DFT results

formula	symmetry	method	remark	result
crystalline HfTi deposited on a-HfO2, with 4.5 O/nm² at the interface	-	r2SCAN	a learned potential made the glass	workfunction of the detached gate metal 3.985 eV; unrelaxed interfacial separation energy per unit area 4.077 J/m^2
LiAc2NpS5	Cmc21, No. 36	r2SCAN	-	average Bader charge of Li 0.88 e; average Bader charge of Ac 2.08 e; average Bader charge of Np 1.86 e; average Bader charge of S -1.38 e
RbNpF5	C2/c	r²SCAN+U	-	net magnetic moment μ 0.00 μB per atom
K3SbS3	R3m, No. 160	r2SCAN	-	softest optical mode frequency at q = 0 (negative if unstable) 63.57 cm^-1; average high-frequency dielectric constant 3.700; n_avg (long-wavelength limit, mean over directions) 1.923; ne − no -0.181